Calculated properties

Q: What does r2SCAN give for Mo4PdP5 in P63/mmc?
A: The formation enthalpy is -0.63 eV atom⁻¹.

Task: estimate the r2SCAN result for ThGeSb in P4/nmm.
Answer: formation enthalpy -0.65 eV atom⁻¹

Task: estimate the r2SCAN result for Nb6AlSn in Pm-3.
Answer: formation enthalpy -0.22 eV atom⁻¹

Q: What does r2SCAN give for SrGaSiH in P3m1?
A: The formation enthalpy is -0.50 eV atom⁻¹.

Task: estimate the r2SCAN result for AuAlSe2 in Ibam, no. 72.
Answer: formation enthalpy -0.68 eV atom⁻¹

Q: What does r2SCAN give for Nb5Ga4 in P63/mcm?
A: The formation enthalpy is -0.42 eV atom⁻¹.

Task: estimate the PBE result for Nb5C4S in R3m.
Answer: formation enthalpy -0.64 eV atom⁻¹

Q: What does r2SCAN give for WMo2B2 in Cmmm, no. 65?
A: The formation enthalpy is -0.37 eV atom⁻¹.

Task: estimate the PBE result for lithium hexafluoroarsenate in R-3, no. 148.
Answer: formation enthalpy -2.37 eV atom⁻¹

Task: estimate the r2SCAN+rVV10 result for Zr5SiBi3 in P6_3/mcm, no. 193.
Answer: formation enthalpy -0.65 eV atom⁻¹

Task: estimate the r2SCAN result for Hg2Co3O7 in Cm, no. 8.
Answer: formation enthalpy -0.93 eV atom⁻¹

Q: What does r2SCAN+D4 give for (HNO3)2(Cl2) in P21/c?
A: The formation enthalpy is -0.41 eV atom⁻¹.

Q: What does r2SCAN+rVV10 give for CuCrZr2Se4 in P-3m1, no. 164?
A: The formation enthalpy is -1.03 eV atom⁻¹.

Q: What does r2SCAN give for ReP3 in Pnma?
A: The formation enthalpy is -0.41 eV atom⁻¹.

Q: What does r2SCAN give for KFeO3 in Pm-3m, no. 221?
A: The formation enthalpy is -1.30 eV atom⁻¹.

Task: estimate the PBEsol result for ZrSiC2 in P3m1, no. 156.
Answer: formation enthalpy 0.00 eV atom⁻¹

Q: What does r2SCAN+U give for Bi2Ni6O11 in P-1, no. 2?
A: The formation enthalpy is -1.07 eV atom⁻¹.

Task: estimate the r2SCAN result for LiBeSb in F-43m, no. 216.
Answer: formation enthalpy -0.34 eV atom⁻¹

Task: estimate the r2SCAN result for Cu2MgO4 in C2/c, no. 15.
Answer: formation enthalpy -1.26 eV atom⁻¹

Task: estimate the PBE result for ScPt2Al4 in P4/mmm, no. 123.
Answer: formation enthalpy -0.92 eV atom⁻¹

Task: estimate the r2SCAN+rVV10 result for Sc3MgN in Pm-3m, no. 221.
Answer: formation enthalpy -0.93 eV atom⁻¹

Q: What does PBE give for La2CeO4Te in P4/mmm, no. 123?
A: The formation enthalpy is -3.13 eV atom⁻¹.

Task: estimate the PBE result for CsLi2GdI6 in R-3, no. 148.
Answer: formation enthalpy -1.39 eV atom⁻¹

Q: What does r2SCAN+rVV10 give for Au3TaTe4 in P2/m, no. 10?
A: The formation enthalpy is 0.08 eV atom⁻¹.

Task: estimate the HSEsol result for Ba2SnBr3Cl3 in Pnma, no. 62.
Answer: formation enthalpy -2.08 eV atom⁻¹

Task: estimate the r2SCAN+rVV10 result for Li3TaS4 in I-42m.
Answer: formation enthalpy -1.34 eV atom⁻¹

Q: What does MS2 give for AgBaAs in P-6m2?
A: The formation enthalpy is -0.79 eV atom⁻¹.

Task: estimate the r2SCAN+rVV10 result for La5TiBi3 in P63/mcm.
Answer: formation enthalpy -0.71 eV atom⁻¹

Q: What does r2SCAN give for AlRh7V8O32 in C2/m, no. 12?
A: The formation enthalpy is -1.98 eV atom⁻¹.

Q: What does r2SCAN+rVV10 give for Fr2TeI4Br2 in I4/mmm, no. 139?
A: The formation enthalpy is -1.03 eV atom⁻¹.

Q: What does TPSS give for RbNa2 in P-3m1, no. 164 (remark: doubtful: it includes the strain energy of another functional's geometry)?
A: The formation enthalpy is 0.06 eV atom⁻¹.

Q: What does r2SCAN give for AgTcO3 in Pm-3m?
A: The formation enthalpy is -1.09 eV atom⁻¹.